{"formula": "SnReF6", "sg": "Fm-3m", "xc": "r²SCAN", "mass per unit volume [g/cc]": 4.26, "decomposition energy (negative if stable) [meV/atom]": 24, "cohesion energy [eV atom⁻¹]": 4.31}
{"formula": "NaNiO2", "sg": "Pmmn", "xc": "r²SCAN", "mass per unit volume [g/cc]": 4.81, "decomposition energy (negative if stable) [meV/atom]": 8, "cohesion energy [eV atom⁻¹]": 4.25, "measured": "NaNiO2 (monoclinic low-temperature form, C2/m): density 4.72 g/cm³"}
{"formula": "Cs2SeCl6", "sg": "Fm-3m", "xc": "GGA-PBEsol", "mass per unit volume [g/cc]": 3.440, "average distance from each atom to its closest neighbor [Å]": 2.679, "cell parameter a [Å]": 10.25, "mean distance between the selenium site and the 6 closest atoms [Å]": 2.408, "measured": "a = 10.28 Å (K2PtCl6 type (J1_1))"}
{"formula": "PbI2", "sg": "P42/nmc", "xc": "GGA-PBE", "mass per unit volume [g/cc]": 5.86, "decomposition energy (negative if stable) [meV/atom]": 113, "cohesion energy [eV atom⁻¹]": 2.42, "measured": "PbI2 (2H, P-3m1): density 6.16 g/cm³; PbI2 (P-3m1): cohesive energy 139.7 kcal/mol, or 2.019 eV per atom"}
{"formula": "La2AuGe3", "sg": "P6/mmm", "case": "no spin", "xc": "GGA-PBE", "mass per unit volume [g/cc]": 7.97, "cohesion energy [eV atom⁻¹]": 4.57, "N(EF) [per eV per atom]": 0.45}
{"formula": "Zn4Te3O", "sg": "P-43m", "xc": "GGA-PBEsol", "mass per unit volume [g/cc]": 5.946, "average distance from each atom to its closest neighbor [Å]": 2.276, "cell parameter a [Å]": 5.692, "average distance between Te and its 4 nearest neighbours [Å]": 2.624, "average distance between O and its 4 nearest neighbours [Å]": 2.067}
{"formula": "PbPt2Te3", "sg": "P-3m1", "xc": "r2SCAN+rVV10", "mass per unit volume [g/cc]": 10.54, "decomposition energy (negative if stable) [meV/atom]": -8, "cohesion energy [eV atom⁻¹]": 4.24, "N(EF) [per eV per atom]": 0.45}
{"formula": "BaAu", "sg": "Pnma", "xc": "r²SCAN", "mass per unit volume [g/cc]": 8.29, "decomposition energy (negative if stable) [meV/atom]": -32, "cohesion energy [eV atom⁻¹]": 3.52, "N(EF) [per eV per atom]": 0.64}
{"formula": "half-Heusler LiMgBi", "xc": "r²SCAN", "mass per unit volume [g/cc]": 5.16, "decomposition energy (negative if stable) [meV/atom]": 180, "cohesion energy [eV atom⁻¹]": 2.22}
{"formula": "BaLaAlTiO6", "sg": "F-43m", "xc": "r²SCAN", "mass per unit volume [g/cc]": 6.28, "decomposition energy (negative if stable) [meV/atom]": 54, "cohesion energy [eV atom⁻¹]": 6.59}
{"formula": "CaNi2Pb", "sg": "P4mm", "xc": "r²SCAN", "mass per unit volume [g/cc]": 7.61, "decomposition energy (negative if stable) [meV/atom]": 135, "cohesion energy [eV atom⁻¹]": 3.75, "N(EF) [per eV per atom]": 0.58}
{"formula": "Ruddlesden–Popper Sr3Ru2O7", "sg": "I4/mmm", "xc": "r²SCAN", "mass per unit volume [g/cc]": 6.08, "decomposition energy (negative if stable) [meV/atom]": 6, "cohesion energy [eV atom⁻¹]": 5.38, "N(EF) [per eV per atom]": 0.18}
{"formula": "K2AgBi", "sg": "Cmcm", "xc": "GGA-PBE", "mass per unit volume [g/cc]": 4.43, "decomposition energy (negative if stable) [meV/atom]": -29, "cohesion energy [eV atom⁻¹]": 2.05}
{"formula": "KPt2Te3", "sg": "R-3m", "xc": "GGA-PBE", "mass per unit volume [g/cc]": 7.12, "decomposition energy (negative if stable) [meV/atom]": -38, "cohesion energy [eV atom⁻¹]": 3.79}
{"formula": "CaMn2O4", "sg": "Pbcm", "xc": "r2SCAN+U", "mass per unit volume [g/cc]": 4.64, "measured": "density 4.64 g/cm³ (marokite, single crystal)"}
{"formula": "As2O3", "sg": "P21212", "xc": "r2SCAN+D4", "mass per unit volume [g/cc]": 3.44, "decomposition energy (negative if stable) [meV/atom]": 46, "measured": "As2O3 (cubic (arsenolite), Fd-3m): density 3890 kg/m³"}